KPdCrF6 in Pmmm by r²SCAN+U fit to orders => mean-field Néel temperature by the fit to orders 717 K
Cs2NiI4 in I4/mmm, transition: Néel by r²SCAN+U fit to orders => mean-field Néel temperature by the fit to orders 439 K, Curie-Weiss temperature by the fit to orders -506 K, magnon bandwidth by the fit to orders 113 meV, magnon speed by the fit to orders 69.5 km/s
CsCoO2 in I-42d by r²SCAN+U+rVV10 fit to orders, mean field => mean-field Néel temperature by the fit to orders 1192 K
MnPtRh2Se6 in R-3, transition: Néel by r²SCAN+rVV10 fit to orders, mean field => mean-field Néel temperature by the fit to orders 106 K
NaMnBi in P4/nmm, transition: Néel by r²SCAN+rVV10 fit to orders => mean-field Néel temperature by the fit to orders 969 K, Curie-Weiss temperature by the fit to orders -1405 K, magnon bandwidth by the fit to orders 111 meV, magnon speed by the fit to orders 25.1 km/s
Li2MnSe2 in Fdd2, transition: Néel by r²SCAN+rVV10 fit to orders => mean-field Néel temperature by the fit to orders 363 K, Curie-Weiss temperature by the fit to orders -385 K, magnon bandwidth by the fit to orders 38 meV, magnon speed by the fit to orders 15.9 km/s
Cs2FeCl5 in P4/mmm, transition: Néel by r²SCAN+U+rVV10 fit to orders, mean field => mean-field Néel temperature by the fit to orders 380 K
MgNiO2 in P4/mmm, transition: Néel by r²SCAN+U fit to orders, mean field => mean-field Néel temperature by the fit to orders 490 K
NaCaVF5 in C2/m, transition: Néel by r²SCAN+U fit to orders => mean-field Néel temperature by the fit to orders 260 K, Curie-Weiss temperature by the fit to orders -265 K, magnon bandwidth by the fit to orders 44 meV, magnon speed by the fit to orders 19.8 km/s
VOF2 (vanadium oxydifluoride) in P4/nmm, transition: Néel by r²SCAN+U fit to orders, mean field => mean-field Néel temperature by the fit to orders 99 K
Sr2CrOsO6 in P4/mcc, transition: Néel by r²SCAN+U fit to orders => mean-field Néel temperature by the fit to orders 911 K, Curie-Weiss temperature by the fit to orders -1243 K, magnon bandwidth by the fit to orders 173 meV, magnon speed by the fit to orders 57.0 km/s
Fe(OH)3 (ferric hydroxide) in Cc, transition: Néel by r²SCAN+U+rVV10 fit to orders, mean field => mean-field Néel temperature by the fit to orders 581 K